Simulation summary

Mn2ScGe2 (I4/mmm) was studied in r²SCAN, where its net magnetic moment equals 0.00 μB/formula unit.

Al2SnSe4 (Cccm) was studied in r2SCAN+rVV10, where its net magnetic moment equals 0.00 μB/formula unit.

Within HSE06+D3, C18H5BO2NSClF10 (P-1) is found to have a net magnetic moment of 0.00 μB/formula unit.

Within HSE06+D3, AlHg2CuSe4 (I-4) is found to have a net magnetic moment of 0.00 μB/formula unit.

Within GGA-PBE, Au3La (P6_3/mmc) is found to have a net magnetic moment of 0.00 μB/formula unit.

Sc8OS3 (R-3m) was studied in r²SCAN, where its net magnetic moment equals 0.85 μB/formula unit.

FeCaSi2O6 (C2/c) was studied in HSE06, where its net magnetic moment equals 0.00 μB/formula unit.

Within r²SCAN, Nb2SnO7 (C2/c) is found to have a net magnetic moment of 0.00 μB/formula unit.

Within r²SCAN, In2P3N7 (C2/c) is found to have a net magnetic moment of 0.00 μB/formula unit.

In24CuAs7Se48 (P1) was studied in r2SCAN+rVV10, where its net magnetic moment equals 0.00 μB/formula unit.

SnHgCu2Te4 (I-42m) was studied in r²SCAN, where its net magnetic moment equals 0.00 μB/formula unit.

Within r²SCAN, Be2CaAs2 (P-3m1) is found to have a net magnetic moment of 0.00 μB/formula unit.

Within r²SCAN, V3SnC (Pm-3m) is found to have a net magnetic moment of 2.26 μB/formula unit.

Within r2SCANh, Be16Ge15SbAs32 (P-4) is found to have a net magnetic moment of 0.00 μB/formula unit.

Within r²SCAN, MnCrVSi (F-43m) is found to have a net magnetic moment of 2.0 μB/formula unit.

Ba2SbBr (Fm-3m) was studied in r2SCAN+rVV10, where its net magnetic moment equals 0.00 μB/formula unit.